DFT results

With DFT-r2SCAN, we obtain for ScTiFe$_3$Ge in P6$_3$mc a magnetic moment per formula unit of 4.41 μB. Calculations on GaAlTe$_2$ in P6$_3$mc with r2SCAN+rVV10 yield a magnetic moment per formula unit of 0.00 μB. Calculations on CsMn4P3 in P4/mmm with r2SCAN+rVV10 yield a magnetic moment per formula unit of 0.00 μB. Calculations on Hf$_9$V$_3$WP in P6$_3$/mmc with DFT-PBE yield a magnetic moment per formula unit of 0.00 μB. With r2SCAN+U, we obtain for CaV$_5$O$_7$ in P2$_1$/m a magnetic moment per formula unit of 0.00 μB. With DFT-r2SCAN, we obtain for V$_5$Al$_2$C$_3$ in R-3m a magnetic moment per formula unit of 0.00 μB. Calculations on cobalt niobate in C2/m with DFT-r2SCAN (remark: other calculations of this phase find no net moment) yield a magnetic moment per formula unit of 3.00 μB. Calculations on CuMgV$_2$O$_6$ in P2$_1$/c with r2SCAN+U (remark: the magnetic order is undecided) yield a magnetic moment per formula unit of 1.0 μB. Calculations on Hf2CuB3 in No. 164 with DFT-r2SCAN yield a magnetic moment per formula unit of 0.00 μB. With revPBE, we obtain for GdYO$_2$ in R3m (remark: another spin order may be lower) a magnetic moment per formula unit of 6.79 μB. With DFT-HSE06, we obtain for MgSnP2 in I-42d a magnetic moment per formula unit of 0.00 μB. Calculations on Ba$_{16}$Hf$_7$TiO$_{32}$ in P4/mmm with PBE0 yield a magnetic moment per formula unit of 0.00 μB.